Calculations on the (001) facet of Sc2Te3 (Fddd) (outermost layer ScTe2, subsurface Sc2Te2) with r2SCAN+rVV10 yield an isotropic part of the surface stress tensor (positive for tension) of 0.1 N/m.

With r2SCAN meta-GGA, we obtain for Rh3Zn7 (C2/m) a C46 of -6.4 GPa.

Calculations on MgFeSnO4 (Imma) with r2SCAN+U shifted to the HSE06 gap yield a refractive index na at 589 nm of 1.94, a refractive index for 589 nm light polarised parallel to the b-axis of 1.97 and a refractive index for 589 nm light polarised parallel to the c-axis of 1.97.

With r2SCAN+rVV10, we obtain for Mn2FePtNi4Pd4 (P1) (remark: doubtful: it includes the strain energy of another functional's geometry) a ΔH_mix relative to Mn2FePtNi8 (Cm) and Mn2FePtPd8 (Cm) of 38.65 meV/atom.

With r2SCAN+rVV10, we obtain for ordered Sr0.5Ca0.5SnP (P4mm) a CIELAB lightness L* of 70, a color coordinate a* of -3, a color parameter b* of 9 and a chroma in the CIE L*a*b* colour space of 9.

Calculations on the Nb3Au2–AlAs(001) interface with r2SCAN meta-GGA yield an areal energy density of the interface of 0.55 J/m2.

Calculations on ordered BaSe0.5S0.5 (R-3m) with r2SCAN+rVV10 yield an avg. Bader vol. (Ba) of 28.1 Å³, an avg. Bader vol. (Se) of 42.7 Å³ and an avg. Bader vol. (S) of 38.3 Å³.

With r2SCAN meta-GGA, we obtain for Ca3Mg2Al (P4/mmm) an Al 3p electron count per atom (filled states) of 3.1 and an Al 3p-band center vs. EF (occupied states) of -1.33 eV.

With r2SCAN meta-GGA, we obtain for Ti5NbIr6 (Immm) a net magnetization of 0.00 μ_B/atom.

Calculations on non-crystalline HfScMgOx (Hf:Sc:Mg = 82:13:5) with r2SCAN+rVV10 (remark: a learned potential made the glass) yield a phonon heat capacity Cv(100 K) in the harmonic approximation of 0.122 J g⁻¹ K⁻¹, a phonon heat capacity Cv(150 K) in the harmonic approximation of 0.184 J g⁻¹ K⁻¹, a phonon heat capacity Cv(200 K) in the harmonic approximation of 0.233 J g⁻¹ K⁻¹, a phonon heat capacity Cv(250 K) in the harmonic approximation of 0.270 J g⁻¹ K⁻¹, a phonon heat capacity Cv(300 K) in the harmonic approximation of 0.297 J g⁻¹ K⁻¹ and a phonon heat capacity Cv(400 K) in the harmonic approximation of 0.331 J g⁻¹ K⁻¹.

Calculations on TmTa5B12 (P6/mmm) with r2SCAN meta-GGA yield a heat of formation of -0.74 eV atom⁻¹.

With r2SCAN+rVV10, we obtain for Pb2Te3 (C2/c) a lowest optic-mode frequency ω_opt,min of 19 cm^-1 and a highest zone-centre vibrational frequency including the LO shift of 164 cm^-1.

With r2SCAN meta-GGA, we obtain for the 99Ru Mössbauer effect in AcRuOsSi2 (I-4m2) a Ru isomer shift δ (vs. Ru metal) of -0.35 mm/s, an eQV_zz(Ru) of 0.44 mm/s, an electric field gradient Vzz at Ru of 5.70 ×10²¹ V/m² and a quadrupole asymmetry parameter for ruthenium of 0.00.

With r2SCAN+rVV10, we obtain for TlScP2S6 (Fdd2) an electron density-of-states effective mass of 8.4 m₀, a CB effective density of states at 300 K of 6.1e+20 per cm³, an energy separation between the two lowest conduction bands of 0.00 eV, a hole effective mass mp* of 2.3 m₀, a density-of-states mass md* for holes of 4.5 m₀ and an effective density of states for holes at T = 300 K of 2.4e+20 per cm³.

With r2SCAN+rVV10, we obtain for C30H30N6O4 (P-1) a minimum hydrogen–oxygen bond distance d_min of 0.97 Å, a minimum hydrogen–nitrogen bond distance d_min of 1.02 Å, a minimum carbon–hydrogen bond distance d_min of 1.08 Å, a minimum carbon–nitrogen bond distance d_min of 1.16 Å, a first-neighbor distance r(C–C) of 1.36 Å and a minimum carbon–oxygen bond distance d_min of 1.43 Å.

With r2SCAN meta-GGA, we obtain for HfZrN2 (R-3m) a V/N of 11.8 Å^3/atom.

Calculations on Sc3Cu4Zn2 (C2/m) with r2SCAN meta-GGA yield a maximum ρλ over the transport axes of 20.3 ×10⁻¹⁶ Ω m².

With r2SCAN meta-GGA, we obtain for DyTi2Ga4 (I4/mmm) a density of 7.24 g/cc, an energy above the lowest-energy combination of other phases of 20 meV/atom and a density of states at the Fermi energy of 0.51 per eV per atom.

With r2SCAN meta-GGA, we obtain for Ga2S2Se (Cc) (-2% biaxial strain in the (001) plane) a V/N of 22.5 Å^3/atom.

With PBEsol + SOC, we obtain for Hf4AlSnC2 (P-6m2) an electron-phonon coupling parameter λep of 0.25, a percentage of the electron-phonon coupling constant λ from the three lowest branches of 20 %, a superconducting Tc of 0.00 K, an anisotropic Tc of 0.00 K, an electronic specific heat coefficient γ including electron-phonon enhancement of 6.9 mJ/(K² mol of formula units) and a total DOS at the Fermi level (both spins) of 0.29 per eV per atom.

Calculations on NbNiCuAl (P6_3mc) with r2SCAN+rVV10 yield a N(E) within ~0.2 eV of EF of 0.478 states/eV per atom.

With HSE06 hybrid DFT, we obtain for Al2Si2O7 (C2/c) an ε∞ of 2.65, a frequency of the lowest Γ-point optical mode of 131 cm^-1 and a highest zone-centre vibrational frequency including the LO shift of 1190 cm^-1.

Calculations on the (0001) facet of Ca2Hf7O16 (R-3) (outermost layer 3 O, subsurface 3 Hf) with r2SCAN meta-GGA yield a surface relaxation Δz of the outer O atoms (relative to the slab center, outward positive) of 0.00 Å.

Calculations on SrPbCl4 (I41/amd) with r2SCAN+rVV10 yield a heat of formation of -2.18 eV atom⁻¹.